{"formula": "calcium manganese nitride (Ca2MnN2)", "sg": "#12", "xc": "HSE", "magnetic moment [μB/formula unit]": 0.00}
{"formula": "manganese titanium chloride (MnTiCl4)", "sg": "#10", "xc": "r2SCAN+U+rVV10", "remark": "the magnetic order is undecided", "magnetic moment [μB/formula unit]": 0.00}